Simulation summary

r²SCAN run on Y3PSe2 [P-3m1] finished: unit cell volume (Z = 1) = 141.7 Å³, volume per atom = 23.61 Å³
r²SCAN+rVV10 run on AuWSe3 [C2/m] finished: unit cell volume (Z = 24) = 2670 Å³, volume per atom = 22.25 Å³
PBE run on ZnO [F-43m, cubic] finished: unit cell volume (8 atoms) = 98.64 Å³
PBE run on CsCl-type ZnY finished: unit cell volume (Z = 1) = 45.54 Å³
MACE-MPA-0 (machine-learned potential) run on scheelite LuNbO4 [I41/a] finished: unit cell volume = 293.2 Å³, number of atoms in the cell = 24, volume per atom = 12.21 Å³
MACE-MPA-0 (machine-learned potential) run on Rb2K2SeS4 [Cmm2] finished: unit cell volume = 613.2 Å³, number of atoms in the cell = 18
r²SCAN+rVV10 run on Sr₂Cs₃F₇ [I4/mmm, tetragonal] finished: unit cell volume = 538.6 Å³, number of formula units Z = 2, volume per atom = 22.44 Å³
r²SCAN run on ZnH₂C₄O₆ [C2, monoclinic] finished: unit cell volume = 290.2 Å³, number of formula units Z = 2